Crystal  Symmetry  Theory  States at the Fermi level [per eV per atom]
Pd2TaGa  P4/mmm  r2SCAN  0.56
MgAu6Zn2  P-3m1  r2SCAN  0.26
ZrRuAs  Pnma  r2SCAN  0.62
ScRhSi2  Pnma  r2SCAN  0.17
BaSr2Ir  Cm  r2SCAN+rVV10  0.54
MgNi5Al4  P4/mmm  r2SCAN  0.46
titanium(II) oxide  P1  r2SCAN+U  0.039
Zr5AsP4  Immm  r2SCAN  0.45
Sr2Ag4In3  Cmce  r2SCAN  0.40
BaCuGe  Pnma  r2SCAN  0.52
Sr2Pd6InP  Pmmn  r2SCAN  0.37
Ti3NiIr2Al3  P-62m  r2SCAN  0.18
Ni3PtGa2  Cmmm  r2SCAN  0.44
Sc6Fe5Al7  P63/mcm  r2SCAN  0.63
Ca3Au2In4  C2/m  r2SCAN  0.41
Zr4GaPN2  P-6m2  r2SCAN  0.30
NbRh2Pd2  Cmcm  r2SCAN  0.73
Mg3Al13  Amm2  r2SCAN  0.32
ScMg2Pd2  C2/m  r2SCAN  0.35
CaIr2SiAs  P4/nmm  r2SCAN  0.46
Ag13Ga2  P-1  r2SCAN  0.26
ScNiRhSi3  I4/mmm  r2SCAN  0.34
Ca2Cu2In  Immm  r2SCAN  0.37
FeRhPt2  P4/mmm  r2SCAN  0.63
Ba3Au2Ga4  C2/m  r2SCAN  0.54
YScW4  F-43m  r2SCAN  1.04
KAg2IrF8  P2/m  r2SCAN  0.13
Pd12AlBi3  P4/mmm  r2SCAN  0.49
Pd2Pt5Cu  I4/mmm  r2SCAN  1.06
Pd6Zn2P  P-62m  r2SCAN  0.41
ScNbS4  C2/m  r2SCAN+rVV10  0.041
Sc3Mn2Ga9  Immm  r2SCAN  0.32